Calculated properties

1. Hf3Ni7 (P-1): r2SCAN elastic constant (C11) 275 GPa, elastic constant (C12) 139 GPa, elastic constant (C13) 156 GPa, elastic constant (C22) 284 GPa, elastic constant (C23) 148 GPa, elastic constant (C33) 259 GPa
2. DyPt8P2 (C2/m): r2SCAN elastic constant (C46) 1.0 GPa
3. WMo (Fd-3m): r2SCAN elastic constant (C11) 527 GPa, elastic constant (C12) 182 GPa, elastic constant (C44) 125 GPa
4. LaY2AlO (P4/mmm): r2SCAN elastic constant (C11) 141 GPa, elastic constant (C12) 66.6 GPa, elastic constant (C13) 38.4 GPa, elastic constant (C33) 153 GPa, elastic constant (C44) 37.6 GPa, elastic constant (C66) 61.9 GPa
5. Ti3NbV2(PO4)6 (R3): r²SCAN+U elastic constant (C15) 1.3 GPa
6. MgTi3V5O16 (P1): r²SCAN+U elastic constant (C44) 55.3 GPa, elastic constant (C55) 49.7 GPa, elastic constant (C66) 88.2 GPa, elastic constant (C14) -6.0 GPa, elastic constant (C15) 0.7 GPa, elastic constant (C16) -3.8 GPa
7. ZrCr2 (Cmcm): r2SCAN elastic constant (C11) 169 GPa, elastic constant (C12) 48.0 GPa, elastic constant (C13) 27.7 GPa, elastic constant (C22) 138 GPa, elastic constant (C23) 65.5 GPa, elastic constant (C33) 142 GPa
8. MgPd2Cu (Fm-3m): r2SCAN elastic constant (C11) 173 GPa, elastic constant (C12) 119 GPa, elastic constant (C44) 84.4 GPa
9. La5Ti2O12 (C2/m): r2SCAN elastic constant (C44) 39.9 GPa, elastic constant (C55) 53.8 GPa, elastic constant (C66) 51.4 GPa, elastic constant (C15) 6.9 GPa, elastic constant (C25) 7.1 GPa, elastic constant (C35) 3.6 GPa
10. barium indium oxide (Ima2): r2SCAN elastic constant (C11) 156 GPa, elastic constant (C12) 91.2 GPa, elastic constant (C13) 77.3 GPa, elastic constant (C22) 154 GPa, elastic constant (C23) 59.6 GPa, elastic constant (C33) 164 GPa
11. BaIn2Si3O10 (P2_1/m): r2SCAN elastic constant (C11) 199 GPa, elastic constant (C12) 77.4 GPa, elastic constant (C13) 94.4 GPa, elastic constant (C22) 178 GPa, elastic constant (C23) 76.4 GPa, elastic constant (C33) 224 GPa
12. CoFeCrO4 (Imma): r²SCAN+U elastic constant (C44) 85.1 GPa, elastic constant (C55) 82.8 GPa, elastic constant (C66) 57.1 GPa